Crystal	Symmetry	System	Method	Result
BaMn2(P2O7)2	P-1	Mn 2p3/2 core level	r2SCAN+U	binding energy from the valence band top 642.15 eV
MgInMoO4	Imma, No. 74	O 1s core level	r2SCAN+U	binding energy from the valence band top 529.28 eV
In3GaSb4	P-43m, No. 215	Sb 3d5/2 core level	HSE	binding energy from the valence band top 524.78 eV
CuPt-ordered GaAlAs2	-	As 3d5/2 core level	HSE	binding energy from the valence band top 39.83 eV
CuGa3P2Se2	P-4m2, No. 115	Ga 2p3/2 core level	HSE	binding energy from the valence band top 1114.16 eV
orthorhombic inverse perovskite Ca3SiO	Pnma, No. 62	Ca 2p core level, reference: calcium, in space group 225	r²SCAN	binding energy from the valence band top 345.85 eV; binding energy shift -0.35 eV; initial state part of the shift -1.20 eV; screening part of the shift 0.85 eV
brannerite-type MgV2O6	C2/m	O 1s core level	HSE	binding energy from the valence band top 526.45 eV
alpha-ZnP2	-	P 2p core level, reference: CoP, in space group 62	r²SCAN	binding energy from the valence band top 128.48 eV; binding energy shift -1.02 eV; initial state part of the shift -1.60 eV; screening part of the shift 0.58 eV